{"compound": "Sc-W-Mo compound ScW4Mo5", "space_group": "P4/mmm, No. 123", "method": "DFT (r2SCAN)", "N(EF) [per eV per atom]": 0.51}
{"compound": "Ti-Ga-Al compound TiGa2Al3", "space_group": "P-4m2, No. 115", "method": "DFT-LDA", "volume per atom [Å³/atom]": 16}
{"compound": "rock-salt thulium monosulfide", "method": "DFT (r2SCAN)", "elastic shear modulus [GPa]": 51.3, "E [GPa]": 134, "negative ratio of transverse to axial strain": 0.30, "D_calc [g/cc]": 8.44, "modulus of hydrostatic compression [GPa]": 112, "AU": 3.5}
{"compound": "rhombohedral barium titanate", "method": "hybrid DFT (HSE06)", "calculated direct band gap [eV]": 4.51, "D_calc [g/cc]": 5.98, "E_hull (compound itself excluded from the hull) [meV per atom]": -29, "experiment": "BaTiO3 (P4mm): smallest direct gap = 3.05 eV (298 K, optical absorption), density = 6 g/cm³ (300 K)"}
{"compound": "NiCo2AsO6", "space_group": "R3", "method": "r²SCAN+U", "average Bader volume of Ni [Å³]": 8.8, "average Bader volume of Co [Å³]": 8.1, "average Bader volume of As [Å³]": 6.0, "average Bader volume of O [Å³]": 10.7}
{"compound": "rock-salt praseodymium bismuthide", "system": "hole carriers", "method": "hybrid DFT (HSE06)", "absolute Seebeck coefficient S(T = 300 K) at doping level N = 1e+18 cm⁻³ [μV K⁻¹]": -4, "absolute Seebeck coefficient S(T = 300 K) at doping level N = 1e+19 cm⁻³ [μV K⁻¹]": -3, "absolute Seebeck coefficient S(T = 300 K) at doping level N = 1e+20 cm⁻³ [μV K⁻¹]": -3, "absolute Seebeck coefficient S(T = 300 K) at doping level N = 1e+21 cm⁻³ [μV K⁻¹]": 7}
{"compound": "film of NbPd3(001) on CZTS(100)", "method": "r²SCAN+rVV10 with HSE06 band edges", "remark": "this method failed a lab check: a barrier's change between two metals on one substrate", "n-type barrier height [eV]": 0.639, "p-type barrier height [eV]": 0.690}
{"compound": "potassium tin phosphide KSnP", "space_group": "P63mc, No. 186", "method": "r²SCAN+rVV10", "distance to the convex hull [meV per atom]": 0.0, "cohesive energy of the solid [eV atom⁻¹]": 3.11, "D_calc [g/cc]": 3.60, "formation energy per atom including spin-orbit coupling [eV atom⁻¹]": -0.464}
{"compound": "Ag-Cd compound Ag3Cd", "space_group": "I4/mmm, No. 139", "method": "DFT (r2SCAN)", "bulk modulus [GPa]": 96}
{"compound": "Ca-Zn-Sn compound CaZnSn", "space_group": "P63mc, No. 186", "method": "hybrid DFT (HSE06)", "calculated VBM–CBM gap [eV]": 0.0}
{"compound": "calcium aluminum sulfide CaAl4S7", "space_group": "Pmn21, No. 31", "method": "DFT (r2SCAN)", "Frohlich constant for electrons": 1.82, "polaron binding energy for electrons [meV]": 79, "polaron mass for electrons [m_0]": 1.1, "averaged LO-phonon energy ELO [meV]": 42}
{"compound": "BiAsSe (110) surface", "space_group": "Pnma, No. 62", "system": "5.2 Å film", "method": "hybrid DFT (HSE06)", "calculated VBM–CBM gap [eV]": 1.5}
{"compound": "Ag-Au-Zn compound Ag3AuZn", "space_group": "C2/m, No. 12", "method": "DFT (r2SCAN)", "C11 [GPa]": 148, "C12 [GPa]": 103, "C13 [GPa]": 74.4, "C22 [GPa]": 137, "C23 [GPa]": 99.9, "C33 [GPa]": 159}
{"compound": "Ba-Pt-In compound Ba3Pt3In", "space_group": "C2/m, No. 12", "method": "DFT (r2SCAN)", "Ba 5d partial density of states at the Fermi level per eV per Ba atom": 0.43, "Pt 5d partial density of states at the Fermi level per eV per Pt atom": 0.16, "In 5s partial density of states at the Fermi level per eV per In atom": 0.059, "In 5p partial density of states at the Fermi level per eV per In atom": 0.63}
{"compound": "strontium indium iridium oxide Sr2InIrO6", "space_group": "Fm-3m, No. 225", "method": "DFT (r2SCAN)", "iridium site moment [μ_B]": 0.84, "oxygen site moment [μ_B]": 0.12}
{"compound": "Pnma Ru4Si3(001) on R-3m Sb(01-15)", "method": "r²SCAN+rVV10", "W_sep [J/m^2]": 1.64, "minimum distance across the interface d_min [Å]": 2.57, "work function of Ru4Si3 minus that of Sb [eV]": 0.401}
{"compound": "Zn2CrSbO6", "space_group": "P21/m, No. 11", "method": "r²SCAN+U", "zz component of the Cr electric-field-gradient tensor in its principal axis system [×10²¹ V/m²]": 1.48, "electric field gradient asymmetry η at the chromium nucleus": 0.62, "modulus of the chromium nuclear quadrupole coupling e²Qq/h [MHz]": 5.37, "frequency of the uppermost Cr NQR line [MHz]": 2.85, "zz component of the Sb electric-field-gradient tensor in its principal axis system [×10²¹ V/m²]": 16.3, "electric field gradient asymmetry η at the antimony nucleus": 0.11}
{"compound": "amorphous Sb0.5S0.27Te0.23", "method": "r²SCAN with HSE06's shift", "remark": "a learned potential made the glass", "n at 1550 nm": 4.500}
{"compound": "PtTa on amorphous HfO2", "method": "DFT (r2SCAN)", "remark": "a learned potential made the glass; this method failed a lab check: effective work function on HfO₂", "effective work function (EWF) [eV]": 4.03}
{"compound": "TeSe", "space_group": "Fddd", "method": "r²SCAN+rVV10", "DOS effective mass md* of the conduction band [m_0]": 1.2, "electron effective density of states (Nc) at 300 K [cm^-3]": 3.3e+19, "E_CB2 − E_CB1 [eV]": 0.00, "mh [m_0]": 0.79, "mdh* [m_0]": 0.74, "effective density of states at the valence band edge at 300 K [cm^-3]": 1.6e+19}
{"compound": "hafnium palladium antimonide Hf2PdSb", "space_group": "P21/m, No. 11", "method": "DFT (r2SCAN)", "total DOS at the Fermi energy calculated with SOC [per eV per atom]": 0.55}
{"compound": "Zr-Ni-Ga compound ZrNiGa5", "space_group": "P4/mmm, No. 123", "method": "DFT (r2SCAN)", "zz component of the Zr electric-field-gradient tensor in its principal axis system [×10²¹ V/m²]": -2.81, "electric field gradient asymmetry η at the zirconium nucleus": 0.00, "modulus of the zirconium nuclear quadrupole coupling e²Qq/h [MHz]": 12.0, "frequency of the uppermost Zr NQR line [MHz]": 3.59, "zz component of the Ni electric-field-gradient tensor in its principal axis system [×10²¹ V/m²]": 0.14, "electric field gradient asymmetry η at the nickel nucleus": 0.00}
{"compound": "Ta-W-Ti compound Ta2W2Ti", "space_group": "I4mm, No. 107", "method": "DFT (PBEsol)", "density of states within about 0.2 eV of the Fermi energy [states/eV per atom]": 1.200, "G_VRH [GPa]": 59.37, "VRH Young's modulus [GPa]": 163.2, "single-crystal elastic constant C11 [GPa]": 314.3, "single-crystal elastic constant C12 [GPa]": 170.7, "single-crystal elastic constant C13 [GPa]": 170.1}
{"compound": "Tl3Zn2PdF9", "space_group": "P-3m1", "method": "DFT (r2SCAN)", "number of 4d electrons per palladium atom in filled states": 8.3, "Pd 4d-band center vs. VBM (occupied states) [eV]": -1.78, "number of 2p electrons per fluorine atom in filled states": 5.7, "F 2p-band center vs. VBM (occupied states) [eV]": -3.54}
{"compound": "CdZn2Te3", "space_group": "Cc", "system": "F on Te's site, site 4a at 0.13 0.26 0.87", "method": "r²SCAN+rVV10 with HSE06 band edges", "ZPL of the conduction-band-to-defect transition (initial charge state 0) [eV]": 1.30, "mean phonon energy ħω for electron capture at q = 0 [meV]": 9, "classical activation energy for non-radiative electron capture by a centre of charge 0 [eV]": 0.00}
{"compound": "Ba-Mg-Cu compound BaMg2Cu", "space_group": "Cmcm, No. 63", "method": "DFT (r2SCAN)", "calculated VBM–CBM gap [eV]": 0.0}
{"compound": "melilite-type Sr2CoGe2O7 (100) surface", "system": "a half-occupied layer of CoO termination above O", "method": "r²SCAN+U", "calculated surface band gap [eV]": 2.22}
{"compound": "ZrTiFe2Ir2Ga2", "space_group": "I222, No. 23", "method": "DFT-LDA", "density of states within about 0.4 eV of the Fermi energy [states/eV per atom]": 0.435}
{"compound": "magnesium zinc sulfide Mg3ZnS4", "space_group": "P-43m, No. 215", "system": "H interstitial defect (H_i), in the growth that favours it most", "method": "r²SCAN with HSE06 band edges", "formation energy at the VBM for charge state +1 [eV]": -0.33, "formation energy at the VBM for charge state 0 [eV]": 2.84, "formation energy at the VBM for charge state -1 [eV]": 4.59}
{"compound": "In2Al5Sb4As3", "space_group": "R3m, No. 160", "method": "AM05", "volume per atom [Å³/atom]": 28}
{"compound": "lithium copper mercury fluoride Li2CuHgF8", "space_group": "C2/m, No. 12", "method": "DFT (r2SCAN)", "formation energy per atom [eV atom⁻¹]": -2.0}
{"compound": "silver telluride Ag3Te", "space_group": "P63/mmc, No. 194", "system": "(0001)-oriented surface, 7.1 Å film", "method": "DFT-LDA", "remark": "doubtful: it includes the strain energy of another functional's geometry", "surface energy per unit area [J/m^2]": 0.8}